Calculated properties

We ran HSE06 on Cs4U3Mo3O20 [P1] and found that its unit cell volume (Z = 1) is 590.4 Å³. We ran PBE+D3 on SbO2 [P4_2/mnm] and found that its volume of the conventional unit cell (6 atoms) is 82.69 Å³ and its volume per atom is 13.78 Å³. We ran revTPSS on TaNbC2 [P-3m1] and found that its volume of the conventional unit cell is 46.75 Å³, its number of formula units Z is 1 and its volume per atom is 11.69 Å³. When KB2NbO6 [R-3] is calculated with r²SCAN, the volume of the conventional unit cell (hexagonal axes) is 375.9 Å³ and the number of atoms in the cell is 30. When Cs2PbGe2Te4 [C2/m] is calculated with GGA-PBEsol, the conventional cell volume (Z = 2) is 641.9 Å³. We ran r²SCAN on MgB2N2 [R-3m] and found that its volume of the conventional unit cell (hexagonal axes, 15 atoms) is 108.3 Å³ and its volume per atom is 7.220 Å³. We ran r²SCAN on TmFeH4 [Cmcm] and found that its unit cell volume is 186.2 Å³, its number of formula units Z is 4 and its volume per atom is 7.760 Å³. We ran r2SCAN+U on Rb5Co2F12 [P-1] and found that its unit cell volume is 337.2 Å³ and its number of formula units Z is 1.